DFT results

AgCsTe$_3$Zr in P2$_1$/m by r2SCAN+rVV10 => density 5.82 g/cm³, energy above competing phases -9 meV/atom, cohesive energy 3.88 eV/atom
hexagonal barium titanium trisulfide in P6$_3$/mmc by r2SCAN (remark: elastically unstable) => density 4.02 g/cm³
non-crystalline PdCuNiP (atomic ratio Pd:Cu:Ni:P = 40:20:20:20) by r2SCAN (remark: a learned potential made the glass) => density 9.19 g/cm³
CaCuF$_6$ in C2/m by r2SCAN (remark: elastically unstable) => density 3.79 g/cm³
CaN4 in I41/amd by PBEsol => density 2.03 g/cm³, energy above competing phases 48 meV/atom, states at Fermi level 0.41 per eV per atom
GeO$_4$Ti in Cmmm by r2SCAN => density 5.17 g/cm³, cohesive energy 5.88 eV/atom
La$_2$P$_3$Pd$_4$Sb in P$\bar{4}$m2 by r2SCAN => density 7.92 g/cm³
Ni$_7$Si in Fm$\bar{3}$m by r2SCAN => density 8.71 g/cm³, energy above competing phases 20 meV/atom, cohesive energy 4.83 eV/atom, states at Fermi level 0.83 per eV per atom
SiLaO$_x$ glass (Si:La = 81:19) by r2SCAN+rVV10 (remark: a learned potential made the glass) => density 3.137 g/cm³, Young's modulus 65.886 GPa, mean coordination of the cations 4.515, mean bond length 1.874 Å, formation energy -3.113 eV/atom
Si-La-O-N glass (cation ratio Si:La = 81:19, N/(N+O) = 0.18) by a learned potential => density 3.257 g/cm³, number density 70.462 atoms/nm³, mean coordination of the cations 4.524
amorphous Al82Hf18 oxide by r2SCAN+rVV10 (remark: a learned potential made the glass) => density 4.641 g/cm³, Young's modulus 166.442 GPa, mean coordination of the cations 4.957, mean bond length 1.882 Å, formation energy -3.326 eV/atom
Ba$_4$OSn$_2$ in P2$_1$/m by r2SCAN => density 4.83 g/cm³, energy above competing phases 90 meV/atom, cohesive energy 3.81 eV/atom, states at Fermi level 0.13 per eV per atom
amorphous Hf84Ti16 oxide by r2SCAN+rVV10 (remark: a learned potential made the glass) => density 8.73 g/cm³
OPb$_2$Se in I$\bar{4}$2d by r2SCAN => density 7.247 g/cm³, mean distance to the nearest neighbour 2.561 Å, lattice constant a 6.291 Å, lattice constant c 11.80 Å, mean distance from the Pb site to its 2 nearest neighbours 2.428 Å
Co$_5$Fe$_2$ in C2/m by r2SCAN => density 8.59 g/cm³, energy above competing phases 11 meV/atom, cohesive energy 4.82 eV/atom, states at Fermi level 0.70 per eV per atom
vulcanite copper(II) telluride by vdW-DF3-opt2 => density 7.06 g/cm³, energy above competing phases -3 meV/atom, states at Fermi level 0.38 per eV per atom; vs lab value: density 7.1 g/cm³ (vulcanite, calculated from unit cell, X-ray)
CoSn2O6 in P-3m1 by r2SCAN+U+rVV10 => density 6.08 g/cm³, energy above competing phases 306 meV/atom
Al$_9$Co$_3$Nd$_2$ in Cmcm by r2SCAN => density 5.21 g/cm³, energy above competing phases 24 meV/atom, states at Fermi level 0.45 per eV per atom
Ni$_2$Sc$_3$Zn$_3$ in Cmcm by r2SCAN => density 5.66 g/cm³, energy above competing phases 69 meV/atom, cohesive energy 3.62 eV/atom, states at Fermi level 0.66 per eV per atom
Ga$_3$In$_5$Te$_8$ in Pm by PBEsol => density 6.771 g/cm³, mean distance to the nearest neighbour 2.816 Å, lattice constant a 4.386 Å, lattice constant b 4.301 Å, lattice constant c 23.46 Å, β of the conventional cell 90.04 °
Ge–Si–Se glass (8 at.% Ge, 36 at.% Si and 56 at.% Se) by r2SCAN+rVV10 (remark: a learned potential made the glass) => density 3.46 g/cm³
Mg$_2$PbSnTe$_4$ in P2/m by PBEsol => density 6.300 g/cm³, mean distance to the nearest neighbour 3.023 Å, lattice constant a 7.540 Å, lattice constant b 4.350 Å, lattice constant c 7.541 Å, β of the conventional cell 109.4 °
Ca5Sn2As6 in Pbam by r2SCAN+rVV10 => density 4.46 g/cm³, energy above competing phases -17 meV/atom, cohesive energy 3.85 eV/atom
Al$_4$Fe$_7$Zn in P$\bar{3}$m1 by r2SCAN => density 6.22 g/cm³
AlHfNbSiO$_x$ glass (Al:Hf:Nb:Si = 42:27:20:11) by r2SCAN+rVV10 (remark: a learned potential made the glass) => density 5.254 g/cm³, Young's modulus 124 GPa, mean coordination of the cations 5.23, mean bond length 1.923 Å, formation energy -3.23 eV/atom
AsAuSr in P6$_3$/mmc by r2SCAN => density 8.03 g/cm³, energy above competing phases -118 meV/atom, cohesive energy 3.76 eV/atom, states at Fermi level 0.03 per eV per atom
Ge–Sb–Se glass (17 at.% Ge, 8 at.% Sb and 75 at.% Se) by r2SCAN+rVV10 (remark: a learned potential made the glass) => density 4.417 g/cm³, Young's modulus 14.900 GPa, mean coordination 2.427, mean bond length 2.425 Å, formation energy -0.122 eV/atom
1T-tantalum(IV) selenide by r2SCAN+D4 => density 8.35 g/cm³, energy above competing phases 34 meV/atom, states at Fermi level 0.54 per eV per atom; vs lab value: density 8.569 g/cm³ (1T)
Nb3AsS6 in P6322 by r2SCAN => density 4.77 g/cm³, cohesive energy 5.03 eV/atom, states at Fermi level 0.054 per eV per atom
CaMnSe$_2$ in R$\bar{3}$m by r2SCAN => density 4.56 g/cm³, energy above competing phases 59 meV/atom, cohesive energy 4.17 eV/atom
YAl2Si2 in P-3m1 by r2SCAN => density 3.31 g/cm³, energy above competing phases -13 meV/atom, cohesive energy 4.55 eV/atom, states at Fermi level 0.31 per eV per atom
Al$_4$MgY in F$\bar{4}$3m by PBEsol => density 3.171 g/cm³, mean distance to the nearest neighbour 2.893 Å, lattice constant a 7.738 Å, mean distance from the Y site to its 16 nearest neighbours 3.244 Å; vs lab value: Al4MgY (MgZn2 type, P63/mmc): density 3.48 g/cm³ (X-ray density, X-ray diffraction)